Calculated properties

Task: estimate the DFT (r2SCAN) result for Ta3MoMn8 (space group P3m1).
Answer: energy above the convex hull 27 meV per atom, cohesive energy Ec 4.66 eV atom⁻¹, DOS at the Fermi level 0.67 per eV per atom, unenhanced Sommerfeld coefficient γ 19.0 mJ/(mol K²), calculated density 10.56 g/cc and SOC-corrected formation energy -0.057 eV atom⁻¹

Q: What does r2SCAN+rVV10 give for K4Y3SbSe8 (space group R-3m)?
A: The S_vib(50 K) is 77 J/(mol K), the S_vib(100 K) is 238 J/(mol K), the S_vib(200 K) is 475 J/(mol K), the S_vib(298 K) is 626 J/(mol K), the S_vib(600 K) is 899 J/(mol K) and the S_vib(1000 K) is 1102 J/(mol K).